{"formula": "monoclinic AgSCN", "sg": "C2/c", "case": "free holes", "xc": "HSE06+SOC", "Seebeck coefficient at 900 K (doping 1e+18 per cm³) [μV/K]": 702, "Seebeck coefficient at 900 K (doping 1e+19 per cm³) [μV/K]": 504, "Seebeck coefficient at 900 K (doping 1e+20 per cm³) [μV/K]": 308, "Seebeck coefficient at 900 K (doping 1e+21 per cm³) [μV/K]": 127}
{"formula": "PrHBr2", "sg": "R3m", "xc": "r²SCAN+rVV10", "electron density of states mass [m_e]": 5.9, "effective density of conduction states at 300 K [per cm³]": 3.6e+20, "distance to the next conduction band [eV]": 0.00, "hole mass [m_e]": 1.3, "hole density of states mass [m_e]": 1.3, "effective density of valence states at 300 K [per cm³]": 3.8e+19}
{"formula": "rhombohedral rhenium chloride (ReCl3)", "sg": "R-3m", "xc": "PET-OMat (a learned potential that was trained on PBE), at its own relaxed structure and not DFT's", "energy of formation [eV per atom]": -0.7, "lab value": "formation enthalpy = -264 kJ/mol (298 K)"}
{"formula": "rhombohedral BaCa2SeO6", "sg": "R-3", "xc": "PBE0", "elastic Debye temperature [K]": 444.5}
{"formula": "tetragonal Al2SiSe", "sg": "I-42d", "xc": "DFT-r2SCAN", "volume [Å³ per atom]": 23}
{"formula": "tetragonal magnesium indium selenide (MgIn2Se4)", "sg": "P-42m", "xc": "PET-MAD-S 1.6 (machine-learned potential)", "lowest optical phonon at the zone centre (negative if imaginary) [cm⁻¹]": 55.42}
{"formula": "YCoSb2", "sg": "P4/nmm", "case": "(101) surface, 7.8 Å film", "xc": "DFT-r2SCAN", "surface energy [J/m²]": 0.9}
{"formula": "tetragonal ErMgSn intermetallic", "sg": "I4/mmm", "xc": "DFT-r2SCAN", "plasma frequency [eV]": 3.09, "rms Fermi velocity [×10⁵ m/s]": 5.38, "resistivity times mean free path [×10⁻¹⁶ Ω m²]": 29.0, "lowest plasma frequency [eV]": 2.15, "highest plasma frequency [eV]": 3.46, "resistivity times mean free path along best axis [×10⁻¹⁶ Ω m²]": 23.4}